{"formula": "KNaGeO3", "sg": "Pna21", "case": "electrons", "xc": "r2SCAN + spin-orbit coupling", "Seebeck coefficient at room temperature and a carrier concentration of 1e+18 cm⁻³ [μV K⁻¹]": -388, "Seebeck coefficient at room temperature and a carrier concentration of 1e+19 cm⁻³ [μV K⁻¹]": -199, "Seebeck coefficient at room temperature and a carrier concentration of 1e+20 cm⁻³ [μV K⁻¹]": -61}